Simulation summary

When Na3RhF7 (sodium rhodium fluoride) [Cm, #8] is calculated with DFT (r2SCAN), the mean Rh spin moment together with the spin it induces in its surroundings is 1 Bohr magnetons. When Sc6BBi2 [Fm-3m] is calculated with DFT (r2SCAN), the mean Sc spin moment together with the spin it induces in its surroundings is 0.72 Bohr magnetons. We ran r²SCAN+U on BaCoOsO6 [P312] and found that its mean Os spin moment together with the spin it induces in its surroundings is 1 Bohr magnetons. We ran r²SCAN+rVV10 on antifluorite Cl6K2Re [Fm-3m, #225] and found that its mean Re spin moment together with the spin it induces in its surroundings is 3 Bohr magnetons. We ran r²SCAN+U on KO5PV [P2_12_12_1, #19] and found that its mean V spin moment together with the spin it induces in its surroundings is 1 Bohr magnetons. We ran DFT (r2SCAN) on the Cr-Ir-Pd compound CrIr2Pd [R-3m, #166] and found that its mean Cr spin moment together with the spin it induces in its surroundings is 1.63 Bohr magnetons. When AgCoF3 (silver cobalt fluoride) [R-3c, #167] is calculated with r²SCAN+U, the mean Co spin moment together with the spin it induces in its surroundings is 3 Bohr magnetons. When CrMoO4 (chromium molybdenum oxide) [C2/c, #15] is calculated with r²SCAN+U, the mean Cr spin moment together with the spin it induces in its surroundings is 4 Bohr magnetons. We ran r²SCAN+U+rVV10 on Br5Cs2IV [I4mm, #107] and found that its mean V spin moment together with the spin it induces in its surroundings is 1 Bohr magnetons. We ran DFT (r2SCAN) on YCo3Sn2 [P6/mmm] and found that its mean Co spin moment together with the spin it induces in its surroundings is 1.22 Bohr magnetons. We ran r²SCAN+U on Li4NiOsO6 [C2] and found that its mean Ni spin moment together with the spin it induces in its surroundings is 2 Bohr magnetons and its mean Os spin moment together with the spin it induces in its surroundings is 2 Bohr magnetons. We ran r²SCAN+U on Ca2MnAsO6 [P21/m] and found that its mean Mn spin moment together with the spin it induces in its surroundings is 4 Bohr magnetons. When Mn3GeI8 [R-3m] is calculated with r²SCAN+U+rVV10, the mean Mn spin moment together with the spin it induces in its surroundings is 5 Bohr magnetons. We ran DFT (r2SCAN) on KNaMnO2 (potassium sodium manganese oxide) [Cccm, #66] and found that its mean Mn spin moment together with the spin it induces in its surroundings is 4.83 Bohr magnetons. We ran DFT (r2SCAN) on Ca2O6RuSb [P2_1/c, #14] and found that its mean Ru spin moment together with the spin it induces in its surroundings is 1 Bohr magnetons. When SnV2WO8 [Cmmm] is calculated with r²SCAN+U, the mean V spin moment together with the spin it induces in its surroundings is 2 Bohr magnetons.